{"formula": "Ba3TlBr", "sg": "P21/m", "xc": "r²SCAN+rVV10", "vibrational entropy at 50 K [J/(mol K)]": 74.0, "vibrational entropy at 100 K [J/(mol K)]": 147.5, "vibrational entropy at 200 K [J/(mol K)]": 230.0, "vibrational entropy at 298 K [J/(mol K)]": 279.0, "vibrational entropy at 600 K [J/(mol K)]": 366.0, "vibrational entropy at 1000 K [J/(mol K)]": 429.5}
{"formula": "Mn(H2SO4)2(HSO4)2", "sg": "P21/c", "xc": "r²SCAN+U+rVV10", "vibrational entropy at 50 K [J/(mol K)]": 51, "vibrational entropy at 100 K [J/(mol K)]": 140, "vibrational entropy at 200 K [J/(mol K)]": 292, "vibrational entropy at 298 K [J/(mol K)]": 416, "vibrational entropy at 600 K [J/(mol K)]": 721, "vibrational entropy at 1000 K [J/(mol K)]": 1002}
{"formula": "LiTl2RhBr6", "sg": "P-3m1, No. 164", "xc": "r²SCAN+rVV10", "vibrational entropy at 50 K [J/(mol K)]": 119, "vibrational entropy at 100 K [J/(mol K)]": 231, "vibrational entropy at 200 K [J/(mol K)]": 379, "vibrational entropy at 298 K [J/(mol K)]": 473, "vibrational entropy at 600 K [J/(mol K)]": 644, "vibrational entropy at 1000 K [J/(mol K)]": 771}
{"formula": "AgAl5S8", "sg": "F-43m, No. 216", "xc": "r2SCAN", "vibrational entropy at 50 K [J/(mol K)]": 22, "vibrational entropy at 100 K [J/(mol K)]": 83, "vibrational entropy at 200 K [J/(mol K)]": 221, "vibrational entropy at 298 K [J/(mol K)]": 333, "vibrational entropy at 600 K [J/(mol K)]": 559, "vibrational entropy at 1000 K [J/(mol K)]": 732}
{"formula": "C10H10CuN6O6", "sg": "P-1", "xc": "r²SCAN+rVV10", "vibrational entropy at 50 K [J/(mol K)]": 50, "vibrational entropy at 100 K [J/(mol K)]": 135, "vibrational entropy at 200 K [J/(mol K)]": 284, "vibrational entropy at 298 K [J/(mol K)]": 406, "vibrational entropy at 600 K [J/(mol K)]": 716, "vibrational entropy at 1000 K [J/(mol K)]": 1026}
{"formula": "RbWO(P2O7)", "sg": "P21/c, No. 14", "xc": "r²SCAN+U", "vibrational entropy at 50 K [J/(mol K)]": 29, "vibrational entropy at 100 K [J/(mol K)]": 78, "vibrational entropy at 200 K [J/(mol K)]": 167, "vibrational entropy at 298 K [J/(mol K)]": 239, "vibrational entropy at 600 K [J/(mol K)]": 401, "vibrational entropy at 1000 K [J/(mol K)]": 540}
{"formula": "RbFe2S3", "sg": "Cmcm, No. 63", "xc": "r2SCAN", "vibrational entropy at 50 K [J/(mol K)]": 31.8, "vibrational entropy at 100 K [J/(mol K)]": 77.4, "vibrational entropy at 200 K [J/(mol K)]": 150.0, "vibrational entropy at 298 K [J/(mol K)]": 202.2, "vibrational entropy at 600 K [J/(mol K)]": 301.2, "vibrational entropy at 1000 K [J/(mol K)]": 376.2}
{"formula": "InSnSe", "sg": "P-3m1, No. 164", "xc": "r²SCAN+rVV10", "vibrational entropy at 50 K [J/(mol K)]": 27.9, "vibrational entropy at 100 K [J/(mol K)]": 59.4, "vibrational entropy at 200 K [J/(mol K)]": 103.5, "vibrational entropy at 298 K [J/(mol K)]": 132.0, "vibrational entropy at 600 K [J/(mol K)]": 183.3, "vibrational entropy at 1000 K [J/(mol K)]": 221.1}
{"formula": "Zr4N", "sg": "Cmce", "xc": "r2SCAN", "vibrational entropy at 50 K [J/(mol K)]": 10.0, "vibrational entropy at 100 K [J/(mol K)]": 42.0, "vibrational entropy at 200 K [J/(mol K)]": 100.0, "vibrational entropy at 298 K [J/(mol K)]": 142.0, "vibrational entropy at 600 K [J/(mol K)]": 223.5, "vibrational entropy at 1000 K [J/(mol K)]": 285.5}
{"formula": "Y6Pt13Ga4", "sg": "Im-3m", "xc": "r2SCAN", "vibrational entropy at 50 K [J/(mol K)]": 131, "vibrational entropy at 100 K [J/(mol K)]": 373, "vibrational entropy at 200 K [J/(mol K)]": 713, "vibrational entropy at 298 K [J/(mol K)]": 929, "vibrational entropy at 600 K [J/(mol K)]": 1322, "vibrational entropy at 1000 K [J/(mol K)]": 1615}
{"formula": "MgInCr4Se8", "sg": "F-43m", "xc": "r2SCAN", "vibrational entropy at 50 K [J/(mol K)]": 48, "vibrational entropy at 100 K [J/(mol K)]": 155, "vibrational entropy at 200 K [J/(mol K)]": 340, "vibrational entropy at 298 K [J/(mol K)]": 466, "vibrational entropy at 600 K [J/(mol K)]": 703, "vibrational entropy at 1000 K [J/(mol K)]": 879}
{"formula": "Y2BiIrO8", "sg": "Cmmm, No. 65", "xc": "r2SCAN", "vibrational entropy at 50 K [J/(mol K)]": 18, "vibrational entropy at 100 K [J/(mol K)]": 66, "vibrational entropy at 200 K [J/(mol K)]": 167, "vibrational entropy at 298 K [J/(mol K)]": 252, "vibrational entropy at 600 K [J/(mol K)]": 434, "vibrational entropy at 1000 K [J/(mol K)]": 581}
{"formula": "NaFeAs (sodium iron arsenide)", "sg": "P4/nmm, No. 129", "xc": "r2SCAN", "vibrational entropy at 50 K [J/(mol K)]": 8.1, "vibrational entropy at 100 K [J/(mol K)]": 30.9, "vibrational entropy at 200 K [J/(mol K)]": 70.8, "vibrational entropy at 298 K [J/(mol K)]": 98.1, "vibrational entropy at 600 K [J/(mol K)]": 148.8, "vibrational entropy at 1000 K [J/(mol K)]": 186.6}
{"formula": "GeO (germanium(II) oxide)", "sg": "Pca21, No. 29", "lab value": "GeO (phase not stated): standard entropy = 52.3 J/(mol K) (298 K)", "xc": "r²SCAN+rVV10", "vibrational entropy at 50 K [J/(mol K)]": 4.8, "vibrational entropy at 100 K [J/(mol K)]": 14.4, "vibrational entropy at 200 K [J/(mol K)]": 33.0, "vibrational entropy at 298 K [J/(mol K)]": 48.0, "vibrational entropy at 600 K [J/(mol K)]": 79.0, "vibrational entropy at 1000 K [J/(mol K)]": 103.6}
{"formula": "NiPdGe", "sg": "P4/nmm, No. 129", "xc": "r2SCAN", "vibrational entropy at 50 K [J/(mol K)]": 9.0, "vibrational entropy at 100 K [J/(mol K)]": 31.8, "vibrational entropy at 200 K [J/(mol K)]": 71.1, "vibrational entropy at 298 K [J/(mol K)]": 98.1, "vibrational entropy at 600 K [J/(mol K)]": 148.5, "vibrational entropy at 1000 K [J/(mol K)]": 186.3}
{"formula": "La3Fe2O10", "sg": "C2/m", "xc": "r²SCAN+U", "vibrational entropy at 50 K [J/(mol K)]": 30, "vibrational entropy at 100 K [J/(mol K)]": 92, "vibrational entropy at 200 K [J/(mol K)]": 220, "vibrational entropy at 298 K [J/(mol K)]": 330, "vibrational entropy at 600 K [J/(mol K)]": 561, "vibrational entropy at 1000 K [J/(mol K)]": 746}
{"formula": "NbCl4 (niobium(IV) chloride)", "sg": "C2/m, No. 12", "lab value": "standard entropy = 44 cal/(mol K) (298 K)", "xc": "r²SCAN+rVV10", "vibrational entropy at 50 K [J/(mol K)]": 19.5, "vibrational entropy at 100 K [J/(mol K)]": 55.0, "vibrational entropy at 200 K [J/(mol K)]": 115.5, "vibrational entropy at 298 K [J/(mol K)]": 159.0, "vibrational entropy at 600 K [J/(mol K)]": 241.5, "vibrational entropy at 1000 K [J/(mol K)]": 304.5}
{"formula": "Sc2HfS5", "sg": "Cmcm, No. 63", "xc": "r2SCAN", "vibrational entropy at 50 K [J/(mol K)]": 27.2, "vibrational entropy at 100 K [J/(mol K)]": 76.8, "vibrational entropy at 200 K [J/(mol K)]": 169.6, "vibrational entropy at 298 K [J/(mol K)]": 238.4, "vibrational entropy at 600 K [J/(mol K)]": 370.4, "vibrational entropy at 1000 K [J/(mol K)]": 470.4}
{"formula": "Na2Ti3Cl8", "sg": "C2/m", "xc": "r²SCAN+U", "vibrational entropy at 50 K [J/(mol K)]": 44, "vibrational entropy at 100 K [J/(mol K)]": 144, "vibrational entropy at 200 K [J/(mol K)]": 317, "vibrational entropy at 298 K [J/(mol K)]": 434, "vibrational entropy at 600 K [J/(mol K)]": 654, "vibrational entropy at 1000 K [J/(mol K)]": 818}
{"formula": "Cd4TeSe3", "sg": "Pmm2", "xc": "r²SCAN+rVV10", "vibrational entropy at 50 K [J/(mol K)]": 73.6, "vibrational entropy at 100 K [J/(mol K)]": 159.2, "vibrational entropy at 200 K [J/(mol K)]": 278.4, "vibrational entropy at 298 K [J/(mol K)]": 354.4, "vibrational entropy at 600 K [J/(mol K)]": 491.2, "vibrational entropy at 1000 K [J/(mol K)]": 592.8}
{"formula": "Ca3Mg2Fe(CO3)6", "sg": "P-1, No. 2", "xc": "r²SCAN+U", "vibrational entropy at 50 K [J/(mol K)]": 24, "vibrational entropy at 100 K [J/(mol K)]": 114, "vibrational entropy at 200 K [J/(mol K)]": 312, "vibrational entropy at 298 K [J/(mol K)]": 480, "vibrational entropy at 600 K [J/(mol K)]": 861, "vibrational entropy at 1000 K [J/(mol K)]": 1194}
{"formula": "Ba5Er8Zn4O21", "sg": "I4/m, No. 87", "xc": "r2SCAN", "vibrational entropy at 50 K [J/(mol K)]": 76, "vibrational entropy at 100 K [J/(mol K)]": 270, "vibrational entropy at 200 K [J/(mol K)]": 646, "vibrational entropy at 298 K [J/(mol K)]": 942, "vibrational entropy at 600 K [J/(mol K)]": 1547, "vibrational entropy at 1000 K [J/(mol K)]": 2018}
{"formula": "Rb3MnH5", "sg": "I4/mcm, No. 140", "xc": "r2SCAN", "vibrational entropy at 50 K [J/(mol K)]": 50.4, "vibrational entropy at 100 K [J/(mol K)]": 109.8, "vibrational entropy at 200 K [J/(mol K)]": 190.8, "vibrational entropy at 298 K [J/(mol K)]": 250.2, "vibrational entropy at 600 K [J/(mol K)]": 374.4, "vibrational entropy at 1000 K [J/(mol K)]": 478.8}
{"formula": "Y2Cr2C3", "sg": "C2/m, No. 12", "xc": "r2SCAN", "vibrational entropy at 50 K [J/(mol K)]": 7.0, "vibrational entropy at 100 K [J/(mol K)]": 31.5, "vibrational entropy at 200 K [J/(mol K)]": 88.2, "vibrational entropy at 298 K [J/(mol K)]": 137.9, "vibrational entropy at 600 K [J/(mol K)]": 243.6, "vibrational entropy at 1000 K [J/(mol K)]": 329.0}